Simulation summary

r2SCAN meta-GGA predicts that perovskite PrRuO₃ has a VB1–VB2 splitting in the spin channel of the VBM of 0.00 eV.
r2SCAN meta-GGA gives La6MgGa in I4/mmm a magnetic moment of 0.00 μ_B/atom.
r2SCAN with spin–orbit coupling predicts that conduction electrons in GaVO₄ in I-4, no. 82 has a maximum PF/τ at 300 K of 5.4 ×10¹⁰ W/(m K² s), a maximum PF/τ at 600 K of 12 ×10¹⁰ W/(m K² s) and a maximum PF/τ at 900 K of 16 ×10¹⁰ W/(m K² s).
r2SCAN+rVV10 predicts that AgAu₂GeTe₄ in I-42m, no. 121 has a closest Ge–Te contact distance of 2.64 Å, a closest Au–Te contact distance of 2.69 Å and a closest Ag–Te contact distance of 2.75 Å.
r2SCAN meta-GGA predicts that TmNi₂Al₃ in P6/mmm, no. 191 has a closest Ni–Al contact distance of 2.46 Å and a closest Tm–Ni contact distance of 2.78 Å.
r2SCAN+rVV10 predicts that LaAuBi in R-3m, no. 166 has a closest Au–Bi contact distance of 3.04 Å and a closest La–Au contact distance of 3.10 Å.
r2SCAN+U gives Na₂Ni(AsO₄)(CO₃) in P2₁/m, no. 11 a 300 K effective density of valence-band states N_V of 1.8e+20 cm^-3, a VB1–VB2 splitting in the spin channel of the VBM of 0.00 eV and an energy separation between the spin-up and spin-down valence-band maxima of 0.61 eV.
r2SCAN+D4 gives InGa₃As₂Sb₂ in Amm2, no. 38 (2 GPa) an atomic volume of 26.1 Å3/atom.
r2SCAN with spin–orbit coupling predicts that p-type conduction in orthorhombic SiS₂ has a Seebeck coefficient (1e+18 cm⁻³ doping, 900 K) of 754 μV K⁻¹, a Seebeck coefficient (1e+19 cm⁻³ doping, 900 K) of 555 μV K⁻¹, a Seebeck coefficient (1e+20 cm⁻³ doping, 900 K) of 357 μV K⁻¹ and a Seebeck coefficient (1e+21 cm⁻³ doping, 900 K) of 162 μV K⁻¹.
r2SCAN meta-GGA predicts that a neutral Se vacancy in MoCu3Se4 in P-43m (32-atom cell) (remark: doubtful: the average over energy may be far from the value at the Fermi level itself, and can even change the other way) has a density of states N(E) averaged over approximately E_F ± 0.4 eV of 0.562 states/eV per atom.
r2SCAN+rVV10 predicts that R-3m CdCl2(0001) on Fm-3m BaSe(100) has an ideal work of separation of 0.239 J/m2, a closest atomic contact across the interface of 3.56 Å and an interfacial dipole of -0.00715 eV.
r2SCAN meta-GGA gives Cs₄Bi₃O₂F₁₅ in Pmm2, no. 25 a density ρ of 3.89 g/cc, an energy above the convex hull of competing phases of 177 meV per atom and an energy of cohesion of 3.46 eV atom⁻¹.